{"formula": "CdClInS2", "sg": "P3m1, No. 156", "xc": "rev-vdW-DF2", "cell volume (5 atoms) [Å³]": 123.4, "volume per atom [Å³]": 24.68}
{"formula": "AcRu4Th3", "sg": "Pm, No. 6", "xc": "r2SCAN", "unit cell volume [Å³]": 184.1, "number of atoms in the cell": 8}
{"formula": "GeO4Th", "sg": "P-43m, No. 215", "xc": "r2SCAN", "volume of the unit cell (6 atoms) [Å³]": 93.06}
{"formula": "Al3BP4", "sg": "Cc, No. 9", "xc": "GFN1-xTB (tight binding)", "unit cell volume [Å³]": 607.9, "number of formula units Z": 4, "volume per atom [Å³]": 19.00}
{"formula": "Mg2Be2S3Te", "sg": "Pmmm", "xc": "PET-OMat-S (machine-learned potential)", "volume of the unit cell [Å³]": 138.8, "number of formula units Z": 1, "volume per atom [Å³]": 17.35}
{"formula": "diamond-cubic Ge", "xc": "PBEsol", "unit-cell volume (8 atoms) [Å³]": 182.4}
{"formula": "CsKSb", "sg": "Pnma, No. 62", "xc": "r2SCAN+rVV10", "cell volume V [Å³]": 1011, "number of formula units Z": 8}
{"formula": "GeRu8", "sg": "I4/mmm, No. 139", "xc": "PET-OMat-S (machine-learned potential)", "cell volume V [Å³]": 251.3, "number of atoms in the cell": 18}
{"formula": "CoRu3Si4", "sg": "Pm, No. 6", "xc": "CHGNet 0.3.0 (machine-learned potential)", "unit cell volume [Å³]": 104.9, "number of atoms in the cell": 8}
{"formula": "Sc5SiTe5", "sg": "C2/m, No. 12", "xc": "PBEsol", "unit-cell volume (22 atoms) [Å³]": 555.9}
{"formula": "FeNbVO6", "sg": "P42nm", "xc": "r2SCAN+U", "cell volume V [Å³]": 191.9, "number of atoms in the cell": 18, "volume per atom [Å³]": 10.66}
{"formula": "AgAl8Y3", "sg": "R3m, No. 160", "xc": "r2SCAN", "volume of the unit cell (hexagonal axes, 36 atoms) [Å³]": 708.5}
{"formula": "GeHfSi3Zr", "sg": "Cm, No. 8", "xc": "PBEsol", "unit cell volume (24 atoms) [Å³]": 395.3, "volume per atom [Å³]": 16.47}
{"formula": "InGaAsBi", "sg": "P3m1", "xc": "HSE12s", "cell volume (Z = 1) [Å³]": 120.3}
{"formula": "Ag3P11", "sg": "Cm, No. 8", "xc": "r2SCAN", "conventional cell volume [Å³]": 572.1, "number of atoms in the cell": 28, "volume per atom [Å³]": 20.43}
{"formula": "CsFGeI2", "sg": "P4/mmm, No. 123", "xc": "PBEsol", "volume of the unit cell [Å³]": 161.4, "number of formula units Z": 1, "volume per atom [Å³]": 32.29}
{"formula": "S3SeSnTi", "sg": "P3m1, No. 156", "xc": "rVV10", "conventional cell volume (Z = 1) [Å³]": 136.0}
{"formula": "corundum V2O3", "sg": "R-3c", "xc": "PBEsol", "volume of the unit cell (hexagonal axes, Z = 6) [Å³]": 281.9}
{"formula": "BaCaMo2O8", "sg": "I-4, No. 82", "xc": "r2SCAN", "unit cell volume [Å³]": 357.8, "number of formula units Z": 2}
{"formula": "GeHfO6Si", "sg": "P2, No. 3", "xc": "PBEsol", "unit cell volume (9 atoms) [Å³]": 161.9}
{"formula": "Bi2IO4Sc", "sg": "P4/mmm, No. 123", "xc": "MACE-MPA-0 (machine-learned potential)", "cell volume V (Z = 1) [Å³]": 142.8}
{"formula": "CGaTa2", "sg": "R-3m, No. 166", "xc": "PET-MAD-S 1.6 (machine-learned potential)", "volume of the conventional unit cell (hexagonal axes) [Å³]": 170.1, "number of atoms in the cell": 12}
{"formula": "spinel CdIn2S4", "xc": "r2SCAN", "unit cell volume [Å³]": 1302, "number of formula units Z": 8, "volume per atom [Å³]": 23.25}
{"formula": "PdSrZn", "sg": "Pnma, No. 62", "xc": "PET-OMat-S (machine-learned potential)", "unit cell volume (Z = 4) [Å³]": 275.2}